Q: What does HLE16 give for a neutral F vacancy defect (Vac_F) in CsHgBiF6 (P312) (27-atom simulation cell)?
A: The total magnetization of the cell is 0.999 Bohr magnetons.

Task: estimate the r2SCAN+rVV10 result for LaMnC (P4/nmm).
Answer: 2p-projected electron count per C site in the occupied bands 3.3 and centre of gravity of the occupied C 2p states with respect to the Fermi energy -3.91 eV

Q: What does HSE06+SOC give for electron carriers in PdSi3P2 (P1)?
A: The (PF/τ)_max (300 K, abs(S) ≥ 100 μV/K) is 3.3 ×10¹⁰ W/(m K² s) and the (PF/τ)_max (600 K, abs(S) ≥ 100 μV/K) is 12 ×10¹⁰ W/(m K² s).

Q: What does r2SCAN+rVV10 give for BiRuO5 (P1)?
A: The χ (monolayer) is 6.63 eV, the net moment μ_net of the free-standing layer is 1 μB per formula unit, the layer thickness d (between outermost atomic centres) is 5.86 Å, the basal spacing of the crystal is 7.44 Å and the min. interlayer contact length is 2.71 Å.